[r²SCAN+rVV10] Cs₂Po in P4/nmm, no. 129: formation energy = -1.09 eV/atom
[r2SCAN] NaSiBO₄ in Pc, no. 7, spin-unpolarized: formation energy = -2.71 eV/atom
[r2SCAN] PbTh₂N₂ in I4/mmm, no. 139: formation energy = -1.56 eV/atom
[r2SCAN] CsPtF3 in Pm-3m: formation energy = -1.83 eV/atom
[r2SCAN] Pd₂PtAg in P4/mmm, no. 123: formation energy = -0.02 eV/atom
[r2SCAN] PdSc₂O₂S₂ in C2/m, no. 12: formation energy = -2.40 eV/atom
[r2SCAN] MgAu₂P₄ in I4₁/a, no. 88: formation energy = -0.18 eV/atom
[r²SCAN+rVV10] K₂CuSbSe₄ in C2, no. 5: formation energy = -0.68 eV/atom
[r²SCAN+rVV10] CsRb₃O₂ in P4̄m2, no. 115: formation energy = -1.12 eV/atom
[HSE06] Cs₂Li₂TiO₄ in P1̄, no. 2: formation energy = -2.29 eV/atom
[r²SCAN+rVV10] Li4SnSb3 in P4/mmm: formation energy = -0.43 eV/atom
[r2SCAN] Th₂Se₅ in Pbcn, no. 60: formation energy = -1.78 eV/atom